Simulation summary

formula & space group & case & measured & theory & remark & result \\
\hline
amorphous Si44Te56 & - & - & - & r2SCAN with HSE06's shift & a learned potential made the glass; this method failed a lab check: Tauc gap, between like materials & calculated Tauc gap energy E$_{T}$ 1.214 eV \\
CuAlSe2 & R3m & - & - & r2SCAN & - & Cu 3d contribution to N(E$_{F}$) in states per eV per Cu atom 0.066; Al 3p contribution to N(E$_{F}$) in states per eV per Al atom 0.010; Se 4p contribution to N(E$_{F}$) in states per eV per Se atom 0.037 \\
intermetallic ScCu$_{4}$Zn$_{4}$ & No. 139 & - & - & r2SCAN & - & density of states at the Fermi level 0.35 per eV per atom \\
yttrium tungsten nitride (Y$_{3}$W$_{2}$N$_{6}$) & No. 139 & - & - & r2SCAN & - & minimum W–N interatomic distance 1.97 Å; minimum Y–N interatomic distance 2.21 Å \\
intermetallic La$_{2}$PtCu & No. 26 & - & - & r2SCAN & - & Re ε$_{r}$ at 633 nm wavelength -2.8; imaginary dielectric function ε$_{2}$(633 nm) 14 \\
Hf3TaRu2 & P4/mmm & 99Ru Mössbauer spectrum & - & r2SCAN & - & ruthenium isomer shift referenced to metallic ruthenium -0.08 mm/s; quadrupole coupling eQV_zz at the Ru site -0.05 mm/s; main component V$_{zz}$ of the EFG tensor at Ru -0.63 ×10²¹ V/m²; EFG asymmetry parameter η at the Ru site 0.00 \\
cobalt platinum ruthenium oxide (CoPtRuO$_{6}$) & No. 163 & - & - & r2SCAN+U & - & bulk modulus B 145 GPa \\
rock-salt strontium oxide & - & - & cohesive energy 239.8 kcal/mol, density 5.1 g/cm³ (cubic, 298 K) & r2SCAN & - & hull distance 0.0 meV atom⁻¹; cohesion energy 5.29 eV/atom; ρ$_{calc}$ 5.01 g/cm3 \\
manganese zirconium selenide (MnZrSe$_{3}$) & No. 11 & - & - & r2SCAN+rVV10 & - & K/G 1.94; longitudinal wave speed c$_{L}$ 3.91 km/s; transverse speed of sound 2.16 km/s; v$_{m}$ 2.40 km/s; Debye temp. 251 K; minimum lattice thermal conductivity κ$_{min}$ 0.56 W/(m K) \\
technetium gallium aluminum silicide (Tc2GaAlSi2) & #99 & - & - & r2SCAN & - & magnetic moment per atom 0.00 μB per atom \\
HfSnO4 & P2/c & (021) surface & - & r2SCAN & - & surface energy γ 1.55 J m-2 \\
intermetallic Ca$_{4}$PdAu$_{3}$ & No. 25 & - & - & r2SCAN & - & minimum Pd–Au interatomic distance 2.82 Å; nearest-neighbour spacing d(Au–Au) 2.86 Å; minimum Ca–Pd interatomic distance 3.01 Å; minimum Ca–Au interatomic distance 3.06 Å \\
KLi2ReBr8 & P-1 & - & - & HSE06 & - & calculated electronic band gap 0.78 eV \\
magnesium cadmium sulfide (MgCd$_{3}$S$_{4}$) & No. 215 & biaxially strained by -0.8% in the (001) plane & - & PET-OMat-S (machine-learned potential) & - & lowest optical phonon frequency at Γ (imaginary shown as negative) 54.40 cm-1 \\
Bi2TaNbO8 & P2 & - & - & AM05 & - & hole eff. mass (directional harmonic avg.) 0.861 mₑ \\
nickel zinc antimonide (Ni$_{2}$ZnSb) & No. 225 & - & - & PBEsol & without LO-TO splitting & highest-frequency Γ mode without LO–TO splitting 180 cm-1 \\